DFT results

V3Cr3C (space group Fd-3m), interstitial H
functional: DFT-r2SCAN
change of the cell's net moment with one H atom added: 0.00 μB